DFT results

r2SCAN+rVV10 predicts that Sn₄As₃ [R3̄m] has a modulus of rigidity (G) of 37.6 GPa, an E of 91.7 GPa, a transverse contraction ratio of 0.22, a density ρ of 6.66 g/cm^3, a bulk modulus of 54.1 GPa and an AU of 0.53.
r2SCAN gives LuHf₃C₄ [Cmmm] a modulus of rigidity (G) of 160 GPa and an E of 385 GPa.
r2SCAN predicts that CaSc₅S₆ [C2/m] has a modulus of rigidity (G) of 58.4 GPa, an E of 146 GPa, a transverse contraction ratio of 0.25, a density ρ of 3.45 g/cm^3, a bulk modulus of 97.6 GPa and an AU of 1.1.
r2SCAN+rVV10 predicts that SbS [P2₁/c] has a modulus of rigidity (G) of 6 GPa and an E of 15 GPa.